Calculated properties

| compound | symmetry | theory | electrons outside the atoms per formula unit |
|---|---|---|---|
| monoclinic Fr₈Br₄Cl₃ | #12 | r²SCAN+rVV10 | 0.28 |
| tetragonal AuAg₂Sr₅ | #140 | r2SCAN | 0.22 |
| hexagonal La₃Ca₂Sb₃ | #193 | r²SCAN+rVV10 | 0.28 |
| hexagonal Bi₃Ba₁₀Sb₃ | #189 | r²SCAN+rVV10 | 0.59 |
| monoclinic ZnSr₃Ba | #12 | r2SCAN | 0.26 |
| Mg5Au | P-62m | r2SCAN | 2.39 |
| cubic AlAg₆Sr₁₂ | #204 | r2SCAN | 1.06 |
| Sr6S5 | C2/m | r²SCAN+rVV10 | 0.90 |
| monoclinic Np₄Sc₄O₁₁ | #6 | r²SCAN+U | 0.28 |
| rhombohedral Al₂Mg₁₅Sr₂ | #166 | r2SCAN | 11.85 |
| fcc Rb | - | r2SCAN | 0.04 |
| tetragonal Ti₅Ge₃ | #140 | r2SCAN | 0.02 |